Computed values

Crystal & Symmetry & Functional & Result \\
\hline
Cu$_2$Zn$_4$AlSi & P$\bar{6}$m2 & r²SCAN+SOC & conventional cell volume (Z = 1) 114.2 Å³ \\
AgCu$_3$ & Cmmm & rSCAN & conventional cell volume 104.1 Å³; number of atoms in the cell 8; volume per atom 13.02 Å³ \\